Calculated properties

[rev-vdW-DF2] triclinic Ag2PbS3SeSi (P1): directional harmonic mean hole mass ⟨1/mh*⟩⁻¹ = 0.555 mₑ
[r2SCAN with spin–orbit coupling] tetragonal barium diuranate (BaU2O7) (I41/amd) (remark: The holes are so heavy that they may hop rather than move in bands, which the calculation assumes): relaxation-time-normalized electrical conductivity of the undoped crystal parallel to the a axis at 900 K = 5.3e-05 ×10¹⁸ per Ω m s, σcc/τ at zero doping and T = 900 K = 7.5e-06 ×10¹⁸ per Ω m s
[r2SCAN] Y5Zn2Sb (I4/mcm): electron occupation of the 5p subshell per antimony atom = 3.9, band center ε_5p − EF of occupied Sb states = -3.22 eV
[r2SCAN+rVV10] orthorhombic Te4UYb (Imm2): atomic volume = 30.4 Å³/atom
[r2SCAN with spin–orbit coupling] CsLiSO3·2H2O (Cm), holes: maximum power factor per unit relaxation time (PF/τ) at 300 K = 12 ×10¹⁰ W/(m K² s), maximum power factor per unit relaxation time (PF/τ) at 600 K = 16 ×10¹⁰ W/(m K² s), maximum power factor per unit relaxation time (PF/τ) at 900 K = 15 ×10¹⁰ W/(m K² s)
[r2SCAN] BaAg2AuZn (Imm2): average QTAIM atomic volume of Ba = 27.1 Å3, average QTAIM atomic volume of Ag = 23.2 Å3, average QTAIM atomic volume of Au = 28.0 Å3, average QTAIM atomic volume of Zn = 18.6 Å3
[r2SCAN] orthorhombic Co5Cr2Ir (Amm2), recoil-free γ-ray resonance absorption by iridium-193: Ir isomer shift relative to Ir metal = 1.70 mm/s
[r2SCAN+rVV10] tetragonal Bi4GeSc5 (I4/m): interband imaginary permittivity ε″ at 0.5 eV = 7.1, interband imaginary permittivity ε″ at 0.75 eV = 29, interband imaginary permittivity ε″ at 1 eV = 26, interband imaginary permittivity ε″ at 1.25 eV = 17, interband imaginary permittivity ε″ at 1.5 eV = 14, interband imaginary permittivity ε″ at 2 eV = 14
[r2SCAN] tetragonal Ga2YZr2 (P4/mbm): volume-specific absorption cross-section σ_abs/V of a small sphere in H₂O (400–700 nm) = 18 μm²/μm³, volume-specific absorption cross-section σ_abs/V of a small sphere in H₂O (700–1350 nm) = 6.3 μm²/μm³
[PBEsol] monoclinic Ag2Pd5Pt (P2/m): lowest optical phonon frequency at Γ (imaginary shown as negative) = 61.88 1/cm
[r2SCAN] monoclinic Ga2Mg2Zn3 (C2/m): shear modulus = 24.6 GPa, modulus of elasticity in tension = 65.5 GPa, negative ratio of transverse to axial strain = 0.33, density ρ = 5.22 g/cm3, inverse volume compressibility = 64.2 GPa, A^U = 2.0
[r2SCAN+rVV10] MgHf4Te8 (R-3m): reflectance trough wavelength = 460 nm, R at the reflectance dip = 23 %
[LDA] stannite copper zinc germanium sulfide, +2.4% [001] uniaxial strain: atomic volume = 17.8 Å³/atom
[r2SCAN] monoclinic Al2CaO6Si (P21/c): Ca-site Vzz = 4.67 ×10²¹ V/m², calcium electric field gradient (EFG) asymmetry parameter = 0.30, magnitude of the Ca quadrupole coupling constant = 4.61 MHz, highest zero-field quadrupole resonance frequency of the Ca nuclei = 0.979 MHz, Si-site Vzz = -4.11 ×10²¹ V/m², silicon electric field gradient (EFG) asymmetry parameter = 0.29
[HSE06] monoclinic Bi2CeK3S6 (C2/m): computed smallest valence-to-conduction band separation at the same k-point = 3.00 eV
[r2SCAN] Ti2PtAl (P4/mmm): elastic stiffness constant C11 = 189 GPa, elastic stiffness constant C12 = 160 GPa, elastic stiffness constant C13 = 121 GPa, elastic stiffness constant C33 = 256 GPa, elastic stiffness constant C44 = 101 GPa, elastic stiffness constant C66 = 90.2 GPa
[r2SCAN+D3(BJ)-ATM] Sr2Mg3O5 (Immm), +1.6% uniaxial strain along [001]: computed smallest valence-to-conduction band gap at the same k-point = 2.448 eV
[r2SCAN] trigonal AsPtTh (P3m1): reflectance trough wavelength = 430 nm, R at the reflectance dip = 42 %
[r2SCAN] PrCoGe2 (Cmcm): E_f = -0.63 eV atom⁻¹
[PBE0] ordered Hf0.5Zr0.5O2 (Pc), nearest-neighbor W_Hf–V_Hf pair, chemically ordered alloy (remark: the host may rearrange around W_Hf–v_Hf(+1); W_Hf–v_Hf can rearrange into a lower defect; a level of W_Hf–v_Hf may be missing): metastable trap level Et − Ev (+1/0) = 2.03 eV
[r2SCAN] hexagonal Cl3La4NS3 (P63mc): strongest infrared line wavenumber = 180 1/cm, integrated intensity of the strongest infrared absorption band = 2245 km/mol, total infrared intensity = 7044 km/mol, frequency of the highest polar LO mode = 505 1/cm
[r2SCAN] hexagonal Co3GaSc2 (P63/mmc): net magnetic moment μ = 0.62 Bohr magnetons per atom
[r2SCAN] cubic FeNi7 (Fm-3m): lowest optical phonon frequency at Γ (imaginary shown as negative) = 150.0 1/cm
[r2SCAN+U] orthorhombic O4SnV (Cmmm): Curie temperature TC = 22 K, T_MFA = 62 K, Curie–Weiss temperature = 62 K, magnon bandwidth = 72 meV, spin stiffness D = 31 meV Å², micromagnetic exchange stiffness = 0.19 pJ/m